Calculated properties

Crystal  Space group  Functional  Energy relative to the fcc structure [meV/atom]
xenon  Im-3m  r2SCAN+D4  7.52